We ran r2SCAN on Ti5Ta2Nb2 (P-1, No. 2) and found that its cell volume (Z = 1) is 158.4 Å³ and its volume per atom is 17.60 Å³. When reidite-type HfSiO4 is calculated with BLYP, the unit cell volume (24 atoms) is 244.9 Å³.